{"formula": "zinc-blende GaP", "sg": "F-43m", "case": "vacancy of P next to interstitial H", "xc": "r2SCAN", "remark": "v_P–H_i can rearrange into a lower defect", "metastable transition level above valence band (+2/+1) [eV]": 0.73, "metastable transition level above valence band (+1/0) [eV]": 0.37}